Calculations on the 189Os Mössbauer parameters of Na₂OsO₄ (P6̄2m, No. 189) with r2SCAN yield a δ(Os) relative to the ¹⁸⁹Ir source of -1.41 mm/s.